DFT results

Within r2SCAN+U, La3Mg4Sb5O21 in P1, triclinic is found to have a V/N of 13 A^3/atom.
ScPSe2S2 in P-1, triclinic (at a temperature of 300 K) was studied in r2SCAN+rVV10, where its median mean free path of heat carriers equals 31 nm, its median phonon group velocity (heat-carrying modes) equals 2.2 km/s and its median relaxation time of heat-carrying phonons equals 13 ps.